Q: What does r2SCAN give for LaPdAgZn in No. 160?
A: The unscreened Drude plasma energy is 4.76 eV, the lowest principal unscreened plasma frequency is 3.22 eV, the first (lowest) plasmon energy is 9.25 eV, the localized surface plasmon resonance quality factor −ε_1/ε_2 at 633 nm is 0.61, the solar absorptivity of the opaque material is 37 % and the daylight transmittance of a 10 nm film is 41 %.

Q: What does r2SCAN give for LaAl₂ in No. 194?
A: The unscreened Drude plasma energy is 3.57 eV, the lowest principal unscreened plasma frequency is 3.43 eV, the first (lowest) plasmon energy is 13.03 eV, the localized surface plasmon resonance quality factor −ε_1/ε_2 at 633 nm is 0.14, the solar absorptivity of the opaque material is 36 % and the daylight transmittance of a 10 nm film is 15 %.